DFT results

Compound; Space group; Case; Functional; Remark; Result
dolomite-type BaSn(BO3)2; -; -; DFT-r2SCAN; -; bulk elastic modulus 108 GPa
ordered Cd0.5Zn0.5Te0.5Se0.5; Cc; -; r2SCAN+rVV10 and r2SCAN; -; "Froehlich coupling parameter of the electron polaron 0.319; electron polaron binding energy E_p 7.9 meV; effective mass of the electron polaron 0.11 m_e; valence-band Fröhlich constant 0.644; binding energy of the hole polaron 16 meV; mean longitudinal optical phonon energy 25 meV"
MgGeP2; I-42d; -; r2SCAN+rVV10; -; volume per atom 21.9 A^3/atom
Tl2Cr2AsS6; C2/m; -; DFT-HSE06; -; calculated E_gap 0.86 eV
strontium calcium copper germanide (SrCa2Cu2Ge2); R-3m; -; DFT-r2SCAN; -; bulk elastic modulus 40 GPa
DyMnB4; Pbam; (010) surface, ending in 2 B over Dy; DFT-r2SCAN; -; vertical relaxation of surface boron (negative towards the centre of the slab) -0.11 angstrom
cerium actinium nitride (Ce5AcN6); C2/m; -; DFT-HSE06; -; maximum magnitude of the atomic-sphere moment μ(Ce) 0.89 μB
calcium palladium telluride (CaPdTe); F-43m; -; DFT-HSE06; -; calculated E_gap 0.87 eV
CaCN2; R-3m; point defect La_Ca; r2SCAN with HSE06 band edges; further charges may be stable; "(+/−) thermodynamic transition level above the valence band edge 3.86 eV; (+/−) thermodynamic transition level below the conduction band edge 0.96 eV"
Ca12Bi4N3Se; Im-3m; -; r2SCAN+rVV10; -; "V_zz(Bi) -4.80 ×10²¹ V/m²; quadrupole asymmetry parameter for bismuth 0.00; Bi quadrupolar coupling constant C_Q (absolute value) 49.0 MHz; maximum bismuth nuclear quadrupole resonance (NQR) frequency 8.17 MHz; V_zz(N) -2.35 ×10²¹ V/m²; quadrupole asymmetry parameter for nitrogen 0.00"
Sb2O3; P63mc; -; TM; -; effective mass of electrons 0.39 m_e
usovite (Ba2CaMgAl2F14); -; -; DFT-r2SCAN; -; "V_zz(Ba) 4.72 ×10²¹ V/m²; quadrupole asymmetry parameter for barium 0.57; Ba quadrupolar coupling constant C_Q (absolute value) 26.9 MHz; maximum barium nuclear quadrupole resonance (NQR) frequency 14.2 MHz; V_zz(Ca) -3.87 ×10²¹ V/m²; quadrupole asymmetry parameter for calcium 0.49"